r2SCAN+rVV10 with HSE06 band edges run on tetragonal CuAlSe2(110)/cubic ZnS(110) heterojunction finished: valence offset (film less substrate) = 1.08 eV
r2SCAN+rVV10 with HSE06 band edges run on monoclinic VS4(11-1)/rhombohedral Cs2O(0001) heterojunction finished: valence offset (film less substrate) = -0.857 eV, conduction offset (film less substrate) = -1.57 eV
r2SCAN+rVV10 with HSE06 band edges run on F-43m VFeSb(110) on P-1 HfZrO4(101) [baddeleyite (-101)] finished: valence offset (film less substrate) = 3.33 eV, conduction offset (film less substrate) = -0.60 eV
r2SCAN+rVV10 with dielectric-dependent hybrid r2SCAN band edges run on F-43m CdS(100) on F-43m GaAs(100), fit 2 finished: valence offset (film less substrate) = -1.41 eV
r2SCAN+rVV10 with HSE06 band edges run on Fm-3m Tl2PtCl6(110) on P42/mnm SnO2(110) finished: valence offset (film less substrate) = 1.51 eV, conduction offset (film less substrate) = 1.21 eV
r2SCAN+rVV10 with HSE06 band edges run on rhombohedral Y6WO12(01-12)/cubic GaP(110) heterojunction finished: valence offset (film less substrate) = -1.83 eV, conduction offset (film less substrate) = 0.38 eV
r2SCAN+rVV10 with HSE06 band edges run on R-3m BaSiF6(10-10) on I-42d SiO2(110) finished: valence offset (film less substrate) = -0.44 eV, conduction offset (film less substrate) = 2.04 eV
r2SCAN+rVV10 with HSE06 band edges run on tetragonal Sr2ZnN2(001)/cubic SrS(100) heterojunction finished: valence offset (film less substrate) = 2.35 eV, conduction offset (film less substrate) = 0.55 eV
r2SCAN+rVV10 with HSE06 band edges run on cubic AlP(100)/cubic FeS2(100) heterojunction finished: valence offset (film less substrate) = 0.725 eV, conduction offset (film less substrate) = 0.751 eV
r2SCAN+rVV10 with HSE06 band edges run on I4/mmm Ca4P2O(001) on Fd-3m Si(110), fit 4 finished: valence offset (film less substrate) = -1.28 eV, conduction offset (film less substrate) = -0.356 eV
r2SCAN+rVV10 with HSE06 band edges run on rhombohedral Al2O3(01-12)/hexagonal AlN(10-10) heterojunction finished: valence offset (film less substrate) = -1.45 eV, conduction offset (film less substrate) = 1.10 eV
r2SCAN+rVV10 with HSE06 band edges run on I4mm BaSrTi2O6(110) [perovskite (100)] on Imma SiB3(110) finished: valence offset (film less substrate) = -2.32 eV, conduction offset (film less substrate) = -1.20 eV
r2SCAN+rVV10 with HSE06 band edges run on I4/mmm BaO2(110) on Cm ScAl3N4(010) [wurtzite (11-20)] finished: valence offset (film less substrate) = -0.78 eV, conduction offset (film less substrate) = -1.96 eV
r2SCAN+rVV10 with HSE06 band edges run on P63/mmc AgAlO2(11-20) on Pmc21 ScAlN2(100) [wurtzite (11-20)] finished: valence offset (film less substrate) = -0.76 eV, conduction offset (film less substrate) = -2.10 eV
r2SCAN+rVV10 with HSE06 band edges run on orthorhombic CaZrO3(010)/anti-K2NiF4-type Ca4P2O(110) heterojunction finished: valence offset (film less substrate) = -3.35 eV, conduction offset (film less substrate) = 0.251 eV
r2SCAN+rVV10 run on hexagonal WSe2(0001)/trigonal SnSe2(0001) heterojunction (remark: this method missed its lab check) finished: valence offset (film less substrate) = 0.84 eV, conduction offset (film less substrate) = 1.01 eV
HSE06 run on F-43m CuBr(110) on P-4m2 InGaP2(100) [zincblende (110)], fit 3 (remark: this method missed its lab check) finished: valence offset (film less substrate) = 0.45 eV, conduction offset (film less substrate) = 0.83 eV
r2SCAN+rVV10 with HSE06 band edges run on trigonal SrMg2N2(10-11)/β-TeO3(01-12) heterojunction finished: valence offset (film less substrate) = 2.62 eV, conduction offset (film less substrate) = 2.42 eV
r2SCAN+rVV10 with HSE06 band edges run on InSe(0001) [P63/mmc]/tetragonal Ga2Te5(100) heterojunction finished: valence offset (film less substrate) = 0.267 eV, conduction offset (film less substrate) = -0.106 eV
r2SCAN+rVV10 with HSE06 band edges run on orthorhombic Bi2MoO6(100)/cubic GaAs(110) heterojunction finished: valence offset (film less substrate) = -3.00 eV, conduction offset (film less substrate) = -1.26 eV
r2SCAN+rVV10 with HSE06 band edges run on Fm-3m CaF2(111) on P212121 KAs(010) finished: valence offset (film less substrate) = -6.98 eV, conduction offset (film less substrate) = 1.16 eV
r2SCAN+rVV10 with HSE06 band edges run on Pnma GeSe(001) on F-43m ScPdSb(110), fit 2 finished: valence offset (film less substrate) = -0.840 eV, conduction offset (film less substrate) = 0.0913 eV
r2SCAN+rVV10 with HSE06 band edges run on cubic MgSe(100)/rhombohedral CaUO4(01-12) heterojunction finished: valence offset (film less substrate) = 2.54 eV, conduction offset (film less substrate) = 1.49 eV
r2SCAN+rVV10 with HSE06 band edges run on cubic Rb2O(111)/rhombohedral KLaS2(0001) heterojunction finished: valence offset (film less substrate) = 1.22 eV, conduction offset (film less substrate) = 0.522 eV